* ScTi₃ (P6₃/mmc, no. 194): r2SCAN Curie–Weiss θ -30 K